{"compound": "W6AgSe8", "space_group": "#148", "system": "lattice fixed to that of Cr6AgSe8", "method": "PBEsol", "average DOS within approximately ±0.4 eV of the Fermi level [states/eV per atom]": 0.462, "Voigt–Reuss–Hill shear modulus [GPa]": 44.64, "Young's modulus E in the Hill approximation [GPa]": 123.6, "second-order elastic constant C11 [GPa]": 216.3, "second-order elastic constant C12 [GPa]": 124.4, "second-order elastic constant C13 [GPa]": 152.2}
{"compound": "ScMoMn4", "space_group": "#216", "method": "r²SCAN", "volume-normalised absorption cross-section of a small spherical particle in water over 400–700 nm [μm²/μm³]": 12, "volume-normalised absorption cross-section of a small spherical particle in water over 700–1350 nm [μm²/μm³]": 4.1}
{"compound": "CaZrGeO5(110) slab", "space_group": "#2", "system": "terminated by 2 O over O", "method": "r²SCAN", "filled surface-state position with respect to the VB maximum [eV]": 0.58, "direction-averaged surface stress (tensile positive) [N/m]": 1.7}
{"compound": "NaAcCoO4", "space_group": "P21/m", "method": "r2SCAN+U", "ΘCW [K]": -6.4}
{"compound": "ordered GaSb0.125As0.875", "space_group": "#216", "system": "As_Ga center, 16e site, x = 0.13, y = 0.13, z = 0.13, in the growth limit that most favours the defect", "method": "r2SCAN with HSE06 band edges", "remark": "further charges may be stable", "defect formation energy ΔHD,q (q = +2, EF = EV) [eV]": 1.30, "defect formation energy ΔHD,q (q = +1, EF = EV) [eV]": 1.49, "defect formation energy ΔHD,q (q = 0, EF = EV) [eV]": 2.05}
{"compound": "B3GaAs4", "space_group": "#156", "system": "lattice fixed to that of B3GaP4", "method": "r2SCAN+D4", "average DOS within approximately ±0.2 eV of the Fermi level [states/eV per atom]": 0.102}
{"compound": "HfRh4", "space_group": "#87", "method": "r²SCAN", "⟨q_Bader⟩(Hf) [e]": 1.76, "⟨q_Bader⟩(Rh) [e]": -0.44}
{"compound": "Li2Mg7H8Te4", "space_group": "I-4", "method": "HSE06", "theoretical Eg [eV]": 3.2}
{"compound": "CsPbCo2Br8", "space_group": "#148", "method": "r2SCAN+U+rVV10", "cell volume per atom [Å³/atom]": 32}
{"compound": "O1-nickel dioxide", "space_group": "#164", "system": "sheared by +1.2% between the [1-100] and [0001] axes", "method": "rVV10", "remark": "doubtful: it relaxed to a cell whose proportions differ from the given one's by over 8%", "lowest optical phonon frequency at Γ (imaginary shown as negative) [cm^-1]": 471.8}
{"compound": "calcite calcium carbonate", "system": "free carriers (electrons)", "method": "r2SCAN+SOC", "thermopower at 300 K for a doping level of 1e+18 cm⁻³ [μV/K]": -675, "thermopower at 300 K for a doping level of 1e+19 cm⁻³ [μV/K]": -477, "thermopower at 300 K for a doping level of 1e+20 cm⁻³ [μV/K]": -288, "thermopower at 300 K for a doping level of 1e+21 cm⁻³ [μV/K]": -145}
{"compound": "film of LaNbO4(22-1) on Ge(111)", "method": "r2SCAN+rVV10 with HSE06 band edges", "VBO (LaNbO4 relative to Ge) [eV]": -3.57, "CBO (LaNbO4 relative to Ge) [eV]": 1.02}
{"compound": "Ti4SnC3", "space_group": "#194", "method": "r²SCAN", "bare Drude plasma energy [eV]": 3.50, "minimum Drude plasma frequency over polarization directions [eV]": 2.98, "lowest plasmon energy ħω_pl [eV]": 12.37, "total solar absorptance of an opaque surface [%]": 46, "visible light transmittance of a 10 nm film [%]": 22, "hyperbolic spectral bandwidth Δ(ħω) [eV]": 0.00}
{"compound": "Zr2N2Te", "space_group": "#164", "system": "Te_Zr^{×} center, 30-atom host supercell, chemical potentials taken from the elemental phases", "method": "r²SCAN", "E_form [eV]": 6.9}
{"compound": "dysprosium bismuthide (DyBi)", "space_group": "#225", "method": "r2SCAN+rVV10", "Dy 5d PDOS at EF (states/eV/Dy atom)": 0.14, "Bi 6s PDOS at EF (states/eV/Bi atom)": 0.001, "Bi 6p PDOS at EF (states/eV/Bi atom)": 0.084}
{"compound": "BaSr2La", "space_group": "P4/mmm", "method": "PBEsol", "orientationally averaged ρλ figure of merit [10⁻¹⁶ Ω m²]": 30.55, "ρ0λ within the basal plane [10⁻¹⁶ Ω m²]": 25.22, "ρ × λ parallel to the c axis [10⁻¹⁶ Ω m²]": 52.93, "Poisson's ratio from the Hill-averaged bulk and shear moduli": 0.321, "polycrystalline longitudinal elastic wave velocity vl [km s⁻¹]": 2.379, "isotropic aggregate VS [km s⁻¹]": 1.222}
{"compound": "rutile tin dioxide", "space_group": "#136", "system": "V_Sn–F_O pair", "method": "r²SCAN", "remark": "F_O–v_Sn(+2) can rearrange into a lower defect; the host may rearrange around F_O–v_Sn(+2); a lower state of F_O–v_Sn(+2) may be missing; the host may rearrange around F_O–v_Sn(+1); F_O–v_Sn can rearrange into a lower defect", "transition level ε(1+/2+) measured from the VBM [eV]": 0.12}
{"compound": "La2MgRuO6", "space_group": "#148", "method": "r²SCAN", "mean Ru spin magnetic moment including the spin polarization it induces [Bohr magnetons]": 2}
{"compound": "Fm-3m Al(111) on Fm-3m YN(100)", "method": "r2SCAN+rVV10", "shortest nearest-neighbour distance across the interface [Å]": 1.97, "interface dipole potential [eV]": 1.51}
{"compound": "HfNbCu2Si4", "space_group": "P4mm", "method": "r²SCAN", "bulk modulus B0 [GPa]": 158}
{"compound": "Pd2SnBi", "space_group": "#59", "method": "r²SCAN", "shear modulus [GPa]": 25.3, "elastic modulus [GPa]": 70.3, "Poisson ratio (ν)": 0.39, "crystal density [g cm⁻³]": 10.5, "hydrostatic bulk modulus [GPa]": 106, "A^U": 1.8}
{"compound": "RbScSiSe4", "space_group": "P21/m", "method": "r2SCAN+rVV10 shifted to the HSE06 gap", "RI (long-wavelength limit)": 2.38, "electronic dielectric constant": 5.67, "optical constant n at 589 nm": 2.56, "long-wavelength refractive-index anisotropy": 0.151, "optical birefringence at 589 nm": 0.212, "direct-transition absorption onset at α = 1 × 10⁴ cm⁻¹ [eV]": 2.62}
{"compound": "27R-silicon carbide", "system": "B_C center, Wyckoff position 3a (0, 0, 0.03)", "method": "r2SCAN with HSE06 band edges", "luminescence band width at 300 K for capture of an electron by the defect with charge 0 [eV]": 0.43}
{"compound": "Pd6Ag5Sn(001) slab", "space_group": "#10", "method": "RPBE", "surface energy [J m⁻²]": 0.8}
{"compound": "ScHfAl6", "space_group": "#123", "method": "r²SCAN", "Sc-site Vzz [×10²¹ V/m²]": 0.79, "Sc quadrupolar asymmetry parameter ηQ": 0.00, "absolute value of eQV_zz/h at the scandium nucleus [MHz]": 4.18, "max. NQR freq. (Sc) [MHz]": 0.896, "Hf-site Vzz [×10²¹ V/m²]": -3.81, "Hf quadrupolar asymmetry parameter ηQ": 0.00}
{"compound": "K-phase YSiO2N", "space_group": "C2/c", "system": "P on Si's site, site 8f at 0.08 0.17 0.63", "method": "r2SCAN with HSE06 band edges", "remark": "further charges may be stable; By its imaginary polar vibration the perfect crystal would distort at 0 K, and these numbers are for the undistorted form", "transition level ε(1−/1+) measured from the VBM [eV]": 4.40, "transition level ε(1−/1+) measured down from the CBM [eV]": 1.37}
{"compound": "Mg3In2S6", "space_group": "#146", "system": "absolute temperature 300 K", "method": "r2SCAN+rVV10", "third- to second-order force ratio F3/F2 in percent at classical thermal displacements": 21, "four-phonon percentage of the total scattering rate of heat-carrying phonons": 8, "wave-like tunneling share of κL in percent": 3}
{"compound": "rock-salt MgSe", "space_group": "Fm-3m", "system": "no spin", "method": "r2SCAN+rVV10", "crystal density [g cm⁻³]": 4.23, "E_coh [eV atom⁻¹]": 3.73, "observed": "MgSe (phase not stated): cohesive energy 3.43 eV per atom (heats of formation); MgSe (rock salt, Fm-3m): density 4.2 g/cm³"}
{"compound": "SiGe(110) contacted by ScRh", "method": "r²SCAN", "energy per unit interface area [J m⁻²]": 0.35}
{"compound": "stannite Cu2ZnSiS4", "space_group": "I-42m", "system": "Li on Zn's site", "method": "HSE06", "transition level ε(1−/0) measured from the VBM [eV]": 0.15, "transition level ε(1−/0) measured down from the CBM [eV]": 2.39}
{"compound": "Ag3ZnGa7", "space_group": "C2/m", "method": "r²SCAN", "electronic density of states at the Fermi level N(EF) [per eV per atom]": 0.31}
{"compound": "Cs2PbSnI6", "space_group": "#123", "system": "119Sn Mössbauer parameters", "method": "r2SCAN+rVV10", "Sn Mössbauer isomer shift with respect to CaSnO3 or SnO2 [mm/s]": 3.82, "Sn Mössbauer ΔEQ [mm/s]": 0.04, "Sn-site Vzz [×10²¹ V/m²]": -0.54, "Sn quadrupolar asymmetry parameter ηQ": 0.00}